Simulation summary

| compound | space group | functional | remark | result |
|---|---|---|---|---|
| amorphous Ge29As22Sb19Te30 | - | r²SCAN+rVV10 | a learned potential made the glass | vibrational contribution to the entropy at 300 K 5.23 k_B per atom; zero-point energy 23.0 meV per atom |
| Hf6PdSn | Pm-3 | DFT-r2SCAN | - | energy above hull (E_hull) 86 meV per atom; crystal binding energy relative to isolated atoms 5.94 eV/atom; total DOS at the Fermi energy 1.03 per eV per atom; unrenormalised electronic heat capacity coefficient 19.44 mJ/(mol K²); crystallographic density D_x 13.01 g/cm3; spin-orbit-corrected formation energy per atom -0.251 eV/atom |